Computed values

Q: What does PBEsol give for AsCdPSn in R3m?
A: The formation energy from the elements is -0.05 eV atom⁻¹.

Q: What does r2SCAN give for CoFe₂Ni₂Pt in P4/mmm?
A: The formation energy from the elements is -0.10 eV atom⁻¹.

Task: estimate the r2SCAN+rVV10 result for GaO₂Tl in Ima2.
Answer: formation energy from the elements -1.60 eV atom⁻¹

Q: What does r2SCAN give for NiSe₂Zr in P2/m?
A: The formation energy from the elements is -1.09 eV atom⁻¹.

Task: estimate the r2SCAN result for CoIr₂Ru in P4/mmm.
Answer: formation energy from the elements 0.01 eV atom⁻¹

Q: What does r2SCAN give for Li₂₉Mg₂O(CN₂)₁₅(NH₂) in Cm?
A: The formation energy from the elements is -0.78 eV atom⁻¹.

Task: estimate the r2SCAN result for HgZr4N3 in P63/mmc (no spin).
Answer: formation energy from the elements -1.47 eV atom⁻¹

Q: What does rVV10 give for Mo₃S₂Se₆V in P3m1?
A: The formation energy from the elements is -0.69 eV atom⁻¹.

Q: What does r2SCAN give for Al₄Ga in I4/mmm?
A: The formation energy from the elements is 0.04 eV atom⁻¹.

Task: estimate the r2SCAN result for TmHgO in P4/nmm.
Answer: formation energy from the elements -2.42 eV atom⁻¹

Experimentally, CaMoO3 (Pnma) has a formation enthalpy of -1238 kJ/mol.
Task: estimate the r2SCAN+U result for CaMoO₃ in Pnma.
Answer: formation energy from the elements -2.64 eV atom⁻¹

Task: estimate the WC result for CaOSZn in Pmm2.
Answer: formation energy from the elements -1.62 eV atom⁻¹

Task: estimate the r2SCAN result for K2SrPuO4 in P2/m.
Answer: formation energy from the elements -2.67 eV atom⁻¹

Task: estimate the r2SCAN+U+rVV10 result for Cu₄GeO₁₂Si₃ in Pmm2.
Answer: formation energy from the elements -1.97 eV atom⁻¹

Q: What does r2SCAN give for Eu₅Pt₂ in C2/c?
A: The formation energy from the elements is -0.74 eV atom⁻¹.

Task: estimate the r2SCAN result for ClNa₃O₄W in P4/nmm.
Answer: formation energy from the elements -2.26 eV atom⁻¹

Q: What does PBEsol give for AlCaNbO₆Sr in F4̄3m?
A: The formation energy from the elements is -3.07 eV atom⁻¹.

Q: What does PET-OMat-S (machine-learned potential) give for BaSb₂SrZn in Cmc2₁?
A: The formation energy from the elements is -0.85 eV atom⁻¹.

Task: estimate the r2SCAN result for La5Pd2Sn in I4/mcm.
Answer: formation energy from the elements -0.69 eV atom⁻¹

Q: What does r2SCAN give for Bi₂LaO₄Se in P4/mmm?
A: The formation energy from the elements is -1.85 eV atom⁻¹.

Q: What does PBEsol give for thortveitite-type magnesium pyroarsenate?
A: The formation energy from the elements is -1.93 eV atom⁻¹.

Experimentally, Mg2SiO4 (Pnma) has a formation enthalpy of -2174 kJ/mol (298 K).
Q: What does SCAN give for forsterite (magnesium orthosilicate) in Pnma?
A: The formation energy from the elements is -3.12 eV atom⁻¹.

Task: estimate the r2SCAN result for EuAu2(SO4)4 in C2/m.
Answer: formation energy from the elements -1.38 eV atom⁻¹

Q: What does MACE-MPA-0 (machine-learned potential) give for Pb₃S₄Zn in Amm2?
A: The formation energy from the elements is -0.44 eV atom⁻¹.

Task: estimate the MACE-MPA-0 (machine-learned potential) result for CsNa₃P₂Rb₂ in R3̄m.
Answer: formation energy from the elements -0.21 eV atom⁻¹

Task: estimate the SOGGA result for mullite-type Bi₂Fe₄O₉ (remark: not the ground state; doubtful: it includes the strain energy of another functional's geometry).
Answer: formation energy from the elements -1.12 eV atom⁻¹

Q: What does r2SCAN give for Pd₇Se₄ in P2₁2₁2?
A: The formation energy from the elements is -0.30 eV atom⁻¹.

Task: estimate the r2SCAN result for CGe₂Mo₂Sc₂ in C2/m.
Answer: formation energy from the elements -0.54 eV atom⁻¹

Q: What does r2SCAN give for CrGaRuV in F4̄3m?
A: The formation energy from the elements is -0.34 eV atom⁻¹.

Experimentally, Th7Rh3 (P63mc) has a formation enthalpy of -757.3 kJ/mol (hexagonal, 298 K).
Q: What does PBE0 give for Th7Rh3 in P63mc?
A: The formation energy from the elements is -0.74 eV atom⁻¹.

Q: What does PBE0 give for Ba₃Hf₂O₇ in I4/mmm?
A: The formation energy from the elements is -3.35 eV atom⁻¹.

Task: estimate the r2SCAN result for Ba6PtAu in P-31c.
Answer: formation energy from the elements -0.50 eV atom⁻¹